Calculated properties

When Na3Li(SO4)2·6H2O (R3c) is calculated with r²SCAN+D3, the cell volume (hexagonal axes, 192 atoms) is 1784 Å³ and the volume per atom is 9.290 Å³. When VTiC (I-4m2) is calculated with MACE-MPA-0 (machine-learned potential), the cell volume (12 atoms) is 145.1 Å³ and the volume per atom is 12.09 Å³. We ran r2SCAN on Ti2La2Ge2O11 (Cm) and found that its conventional cell volume (34 atoms) is 395.8 Å³ and its volume per atom is 11.64 Å³. When ordered Cs0.5Li0.5Cl (P4/nmm) is calculated with HSE06, the unit-cell volume is 231.3 Å³, the number of atoms in the cell is 8 and the volume per atom is 28.91 Å³. We ran PBE on B19 IrW and found that its conventional cell volume is 60.60 Å³, its number of atoms in the cell is 4 and its volume per atom is 15.15 Å³. We ran r²SCAN+D3 on CrCs2O4 (Pnma) and found that its volume of the conventional unit cell is 584.9 Å³, its number of atoms in the cell is 28 and its volume per atom is 20.89 Å³. We ran r2SCAN on FeMoCr (Cmmm) (remark: doubtful) and found that its cell volume V (Z = 4) is 156.2 Å³ and its volume per atom is 13.02 Å³. We ran PBE on CsI3 (Cmcm) and found that its unit cell volume is 1025 Å³ and its number of formula units Z is 4. When Mo4GeSi7 (Pmm2) is calculated with r2SCAN, the unit cell volume is 162.8 Å³ and the number of formula units Z is 1. When RhNiAs4 (P21/c) is calculated with r2SCAN, the unit-cell volume (Z = 2) is 201.0 Å³. We ran r2SCAN on NiAs-type ScTe and found that its unit-cell volume (Z = 2) is 102.9 Å³. We ran LDA on AlMoB4 (P6/mmm) and found that its cell volume (Z = 1) is 50.00 Å³ and its volume per atom is 8.333 Å³. We ran r2SCAN on B33 NiTi (Cmcm) and found that its unit-cell volume (Z = 4) is 108.1 Å³. We ran r²SCAN+rVV10 on RhInO3 (Pnma) and found that its unit cell volume (Z = 4) is 218.6 Å³. When NbRbO3 (P4mm) is calculated with PBEsol, the cell volume V is 79.91 Å³ and the number of atoms in the cell is 5. We ran PBE on AlInO3 (P63/mmc) and found that its unit cell volume is 113.3 Å³ and its number of atoms in the cell is 10. We ran PBEsol+D3(BJ) on cubic BaF2 (Fm-3m) and found that its unit cell volume (Z = 4) is 227.2 Å³. We ran PET-OMat-S (machine-learned potential) on Zn2Mg2S2TeSe (Pm) and found that its unit-cell volume is 199.1 Å³, its number of formula units Z is 1 and its volume per atom is 24.89 Å³. When Zn2Be2Te3Se (C2) is calculated with r2SCAN, the unit cell volume is 382.9 Å³ and the number of atoms in the cell is 16. We ran r2SCAN on SnZr2Tm (Cmcm) and found that its unit cell volume (Z = 4) is 402.1 Å³. We ran r2SCAN on AlCu3K2Te4 (C222) and found that its cell volume V (20 atoms) is 535.2 Å³. We ran r2SCAN on Ti4FeB7 (Pmm2) and found that its unit-cell volume (12 atoms) is 110.5 Å³. When NiCo4Pd (P2/m) is calculated with r2SCAN, the unit-cell volume (Z = 1) is 68.81 Å³ and the volume per atom is 11.47 Å³. We ran r²SCAN+rVV10 on PdCs3H3 (P4/mmm) and found that its unit cell volume is 192.8 Å³, its number of atoms in the cell is 7 and its volume per atom is 27.54 Å³.